DFT results

Crystal; Symmetry; Functional; Result
In3AlP4; R3m; PBEsol; "unit-cell volume (hexagonal axes) 578.2 Å³; number of formula units Z 3; volume per atom 24.09 Å³"
B33 ZrNi; Cmcm; LDA; unit-cell volume (Z = 4) 125.7 Å³